Calculated properties

Ac₂Mg₃P₄ (P6̄m2)
functional: r²SCANh
net moment per formula unit: 0.00 μB

Lu₃BC₃ (Cmcm)
functional: r2SCAN meta-GGA
net moment per formula unit: 0.00 μB

CaLa2PdO6 (P21/c)
functional: r2SCAN meta-GGA
net moment per formula unit: 0.00 μB

HgTeSe₂ (P4₂/ncm)
functional: r²SCAN+rVV10
net moment per formula unit: 0.00 μB

Ta₂MoN₂ (P4/nmm)
functional: r2SCAN meta-GGA
net moment per formula unit: 0.00 μB

Mg₂ZnNiO₄ (Pm)
functional: AM05+U
remark: another spin order may be lower
net moment per formula unit: 2.0 μB

Mn2CuTa2O8 (P-1)
functional: PBE+U
net moment per formula unit: 0.00 μB

NaMgAlB26C6N20 (P312)
functional: r2SCAN meta-GGA
net moment per formula unit: 0.00 μB

La₂Pt₃Si (Pmc2₁)
functional: r2SCAN meta-GGA
net moment per formula unit: 0.00 μB

BaGa12O19 (P63mc)
functional: r2SCAN meta-GGA
net moment per formula unit: 0.00 μB

PbCd(BO₃)₂ (R3̄)
functional: r²SCAN+rVV10
net moment per formula unit: 0.00 μB

Y₃CNF₂ (P2/m)
functional: r2SCAN meta-GGA
net moment per formula unit: 0.00 μB